monoclinic Ag₂CdSnSe₂S₂ (No. 5) was studied in r2SCAN+rVV10, where its volume of the unit cell equals 411.7 Å³ and its number of atoms in the cell equals 16.

Within HSE, Si (P42/mnm) is found to have a unit cell volume (12 atoms) of 274.5 Å³ and a volume per atom of 22.88 Å³.

rhombohedral GaAlO₃ (No. 148) was studied in HSE, where its volume of the conventional unit cell (hexagonal axes, 30 atoms) equals 271.2 Å³.

monoclinic BiSbSe₃ (No. 8) was studied in r2SCAN+D3(BJ), where its cell volume (30 atoms) equals 842.4 Å³ and its volume per atom equals 28.08 Å³.

cubic SrAgBi (No. 216) was studied in GGA-PBEsol, where its cell volume V equals 353.1 Å³ and its number of formula units Z equals 4.

orthorhombic Cs₂LiYSb₂ (No. 72) was studied in r²SCAN, where its volume of the unit cell equals 963.1 Å³ and its number of formula units Z equals 4.

rhombohedral aluminium nitride (No. 160) was studied in PET-OMat-S (machine-learned potential), where its volume of the unit cell (hexagonal axes) equals 319.6 Å³ and its number of atoms in the cell equals 30.

Within GGA-PBEsol, orthorhombic CsLiCu₂Br₄ (No. 23) is found to have a cell volume of 494.2 Å³, a number of atoms in the cell of 16 and a volume per atom of 30.89 Å³.

Within r²SCAN, IrFe4Ru4 (I4/mmm) (remark: doubtful) is found to have a cell volume V of 236.6 Å³ and a number of atoms in the cell of 18.

1T-HfSe2 (P-3m1) was studied in rev-vdW-DF2, where its unit-cell volume (3 atoms) equals 74.52 Å³ and its volume per atom equals 24.84 Å³.

Within SevenNet-0+D3(BJ) (machine-learned potential), monoclinic Lu₂ScAlO₆ (No. 12) is found to have a unit cell volume (Z = 2) of 220.7 Å³.

tetragonal CaNi₄Ge₆ (No. 121) was studied in r2SCAN+rVV10, where its volume of the unit cell equals 340.4 Å³ and its number of formula units Z equals 2.

Within SevenNet-0 (machine-learned potential), cubic K₂NaZnF₆ (No. 225) is found to have a volume of the unit cell (40 atoms) of 605.8 Å³ and a volume per atom of 15.14 Å³.

Pd3Sb (I4/mmm) was studied in r²SCAN, where its volume of the unit cell equals 262.1 Å³ and its number of atoms in the cell equals 16.

Within r²SCAN, Pd2AlBi (P4/nmm) is found to have a unit-cell volume (Z = 2) of 152.6 Å³.

Within HSE, Sr2PdO3 (Immm) is found to have a unit-cell volume of 180.2 Å³, a number of formula units Z of 2 and a volume per atom of 15.02 Å³.